First-principles data

cubic CuRh2Ge (111) (space group No. 225), terminated by a half-occupied layer of Ge, with Rh beneath | r²SCAN | direction-averaged surface stress (tensile positive): 1.0 N/m
PbCoPaO5 (space group C2/c) | r2SCAN+U | formation energy: -2.34 eV atom⁻¹
SrCeO3 (space group Pnma) | GGA-PBEsol | bulk modulus K: 122 GPa [expt.: bulk modulus = 110 GPa (GdFeO3-type perovskite, isothermal, from high-pressure compression)]
rhombohedral Zr2CSb (space group No. 166) | r²SCAN | Drude plasma frequency: 4.79 eV | root-mean-square Fermi velocity: 5.62 ×10⁵ m/s | ρλ: 12.5 ×10⁻¹⁶ Ω m² | minimum plasma frequency: 3.12 eV | maximum plasma frequency: 5.43 eV | product of resistivity and electron mean free path along the most favourable axis: 9.94 ×10⁻¹⁶ Ω m²
monoclinic Ba4GeO (space group No. 15) | r²SCAN | calculated density: 3.99 g/cc
Ti4Sn2CN (space group P-3m1) | r²SCAN | Drude plasma frequency: 4.27 eV | root-mean-square Fermi velocity: 4.25 ×10⁵ m/s | ρλ: 13.2 ×10⁻¹⁶ Ω m² | minimum plasma frequency: 2.19 eV | maximum plasma frequency: 4.99 eV | product of resistivity and electron mean free path along the most favourable axis: 9.72 ×10⁻¹⁶ Ω m²
InNaSi2O6 pyroxene | r²SCAN | r2SCAN Boltzmann-transport lattice thermal conductivity κl along the best-conducting direction at 300 K: 6.49 W/(m·K)
Ag2O (space group Ibam) | r²SCAN | occupation n_4d per Ag atom: 9.7 | band center ε_4d − E_VBM of occupied Ag states: -3.31 eV | occupation n_2p per O atom: 5.1 | band center ε_2p − E_VBM of occupied O states: -3.79 eV